{"formula": "C₂₆H₁₂Br₄FeO₂S₁₂", "sg": "No. 15", "xc": "rVV10", "volume of the conventional unit cell [Å³]": 3401, "number of formula units Z": 4, "volume per atom [Å³]": 14.92}
{"formula": "cubic sodium molybdate", "xc": "RPBE", "volume of the conventional unit cell (Z = 8) [Å³]": 831.3}
{"formula": "Mg₂LaZnAs₃", "sg": "No. 194", "xc": "PBEsol", "volume of the conventional unit cell [Å³]": 339.5, "number of formula units Z": 2}
{"formula": "lithium antimonide", "sg": "No. 223", "xc": "revTPSS", "volume of the conventional unit cell [Å³]": 143.7, "number of formula units Z": 2}
{"formula": "CdCl₂·H₂O", "sg": "No. 63", "xc": "r²SCAN+rVV10", "volume of the conventional unit cell (Z = 4) [Å³]": 386.2, "volume per atom [Å³]": 16.09}
{"formula": "sodium manganese trifluoride", "sg": "No. 1", "xc": "HSE06", "volume of the conventional unit cell [Å³]": 402.6, "number of atoms in the cell": 30, "volume per atom [Å³]": 13.42}
{"formula": "YNiPt₄", "sg": "No. 187", "xc": "r²SCAN", "volume of the conventional unit cell [Å³]": 103.3, "number of formula units Z": 1}
{"formula": "Tl₂Cd₂TeO₆", "sg": "No. 12", "xc": "r²SCAN", "volume of the conventional unit cell (Z = 2) [Å³]": 365.0}